DFT results

Q: What does HSE06 hybrid DFT give for monoclinic LuAcNa₂Te₄ [P2/m]?
A: The unit cell volume is 272.2 Å³ and the number of atoms in the cell is 8.

Task: estimate the r2SCAN meta-GGA result for LaYAu [Pnma].
Answer: unit cell volume 343.8 Å³ and number of formula units Z 4

Task: estimate the PET-OMat-S (machine-learned potential) result for Ni2GeSi [Pmc21].
Answer: unit cell volume 103.1 Å³ and number of formula units Z 2

Task: estimate the r2SCAN meta-GGA result for orthorhombic Ir₆YCaB₄ [Pmmm].
Answer: unit cell volume 159.4 Å³ and number of atoms in the cell 12

Q: What does r2SCAN meta-GGA give for hexagonal AgCaSb [P6̄m2]?
A: The unit cell volume (Z = 3) is 234.4 Å³ and the volume per atom is 26.04 Å³.

Q: What does PBE+D3(BJ) give for trigonal MoZrSe₂Te₂ [P3m1]?
A: The unit cell volume is 143.8 Å³, the number of atoms in the cell is 6 and the volume per atom is 23.96 Å³.

Q: What does r2SCAN+rVV10 give for orthorhombic PbZr₃Hf₂Sb₃ [Cmcm]?
A: The unit cell volume is 792.0 Å³ and the number of atoms in the cell is 36.

Task: estimate the r2SCAN+rVV10 result for BaPbHgO2Br2 [Cm].
Answer: unit cell volume 343.3 Å³, number of formula units Z 2 and volume per atom 24.52 Å³

Task: estimate the r2SCAN+rVV10 result for trigonal VSeTe [P3m1].
Answer: unit cell volume (3 atoms) 70.10 Å³ and volume per atom 23.37 Å³

Q: What does r2SCAN+rVV10 give for tetragonal CoPb₂O₂Cl₂ [I4/mmm]?
A: The unit cell volume is 253.2 Å³ and the number of atoms in the cell is 14.

Task: estimate the r2SCAN meta-GGA result for orthorhombic Al₄IrNiCo₂ [Pmm2] (remark: doubtful).
Answer: unit cell volume 97.10 Å³ and number of atoms in the cell 8

Q: What does HSE06 hybrid DFT give for D019 SnFe₃ [P6₃/mmc]?
A: The unit cell volume is 118.4 Å³, the number of formula units Z is 2 and the volume per atom is 14.80 Å³.

Q: What does r2SCAN+U give for K3Ni2F10 [Pmmm]?
A: The unit cell volume is 258.0 Å³ and the number of atoms in the cell is 15.

Task: estimate the vdW-DF-cx result for ilmenite TiSnO₃.
Answer: unit cell volume (hexagonal axes, 30 atoms) 453.9 Å³

Q: What does GGA-PBEsol give for HfNi6Ge3Si3 [P-6m2]?
A: The unit cell volume is 163.0 Å³ and the number of atoms in the cell is 13.

Q: What does r2SCAN meta-GGA give for monoclinic ScLaNa₂SeS₃ [Pm]?
A: The unit cell volume (Z = 1) is 188.9 Å³.

Q: What does r2SCAN+rVV10 give for monoclinic AlGa₇Sb₄As₄ [Pm]?
A: The unit cell volume is 406.2 Å³ and the number of formula units Z is 1.

Q: What does DFT-LDA give for tetragonal NiMg [P4/mmm]?
A: The unit cell volume (Z = 1) is 26.04 Å³ and the volume per atom is 13.02 Å³.

Task: estimate the r2SCAN+D3(BJ) result for monoclinic TaHfS₂Se₂ [C2/m].
Answer: unit cell volume (Z = 2) 266.6 Å³

Q: What does r2SCAN+rVV10 give for monoclinic ZrAu₂OSe₄ [P2₁/m]?
A: The unit cell volume is 733.4 Å³, the number of atoms in the cell is 32 and the volume per atom is 22.92 Å³.

Task: estimate the PET-OMat-S (machine-learned potential) result for tetragonal lithium orthotantalate [P4̄2₁m].
Answer: unit cell volume 158.2 Å³ and number of atoms in the cell 16

Q: What does SevenNet-l3i5 (machine-learned potential) give for orthorhombic AgInO [Cmme] (remark: doubtful: it relaxed to a cell whose proportions differ from the given one's by over 8%)?
A: The unit cell volume (12 atoms) is 237.6 Å³ and the volume per atom is 19.80 Å³.

Q: What does GGA-PBE give for rhombohedral BaPbB₂O₆ [R3̄]?
A: The unit cell volume (hexagonal axes) is 426.0 Å³, the number of formula units Z is 3 and the volume per atom is 14.20 Å³.

Task: estimate the r2SCAN meta-GGA result for Re3TcC2 [P-3m1].
Answer: unit cell volume 137.4 Å³ and number of atoms in the cell 12

Task: estimate the HSE06 hybrid DFT result for RuPdGe2 [P4/mmm].
Answer: unit cell volume (Z = 1) 57.74 Å³ and volume per atom 14.43 Å³

Q: What does GGA-PBEsol give for Ta3MoO6 [R3]?
A: The unit cell volume (hexagonal axes) is 334.2 Å³ and the number of atoms in the cell is 30.

Q: What does GGA-PBEsol give for orthorhombic Al₅Cu₄Ag₃ [Cmm2]?
A: The unit cell volume is 356.4 Å³, the number of atoms in the cell is 24 and the volume per atom is 14.85 Å³.

Q: What does MACE-MPA-0 (machine-learned potential) give for orthorhombic ordered Cd₀.₇₅Zn₀.₂₅Te [Pmm2]?
A: The unit cell volume (8 atoms) is 279.2 Å³.

Q: What does GGA-PBEsol give for tetragonal tricopper silicide [P4/mmm]?
A: The unit cell volume is 47.11 Å³ and the number of atoms in the cell is 4.

Q: What does HISS give for monoclinic ZnCd₃S₃Te [Pm]?
A: The unit cell volume (8 atoms) is 206.5 Å³.

Task: estimate the r2SCAN+rVV10 result for CdSe [P63/mmc].
Answer: unit cell volume (Z = 2) 108.2 Å³ and volume per atom 27.05 Å³

Q: What does r2SCAN+rVV10+SOC give for tetragonal IrTaNb₂ [P4₂/mmc]?
A: The unit cell volume (Z = 2) is 135.2 Å³ and the volume per atom is 16.89 Å³.